First-principles data

compound	space group	theory	result
Ga₂BAs₂Sb	I-4m2, no. 119	PET-OMAD-S (machine-learned potential)	unit cell volume (12 atoms) 252.0 Å³; volume per atom 21.00 Å³
MgCa₂Li₄Si₂N₆	C2/m, no. 12	r²SCAN+rVV10	unit cell volume (30 atoms) 317.7 Å³; volume per atom 10.59 Å³
RbBa2La18Cu32Au6	R-3m	DFT-r2SCAN	unit cell volume (hexagonal axes) 4105 Å³; number of atoms in the cell 177
Ga₁₆Ni₇Ti₆	Fm-3m, no. 225	BEEF-vdW	unit cell volume 1706 Å³; number of atoms in the cell 116